{"formula": "ordered Al₀.₂₅In₀.₇₅", "sg": "I4/mmm", "xc": "PBEsol", "remark": "doubtful: the cell and its end members may not have kept one structure", "mixing enthalpy (reference states: In and Al, both in space group I4/mmm) [meV/atom]": 107.5}